ScFe4P2 [P4_2/mnm, no. 136] | DFT-r2SCAN | avg. Bader vol. (Sc) 10.7 Å³ | avg. Bader vol. (Fe) 11.4 Å³ | avg. Bader vol. (P) 17.5 Å³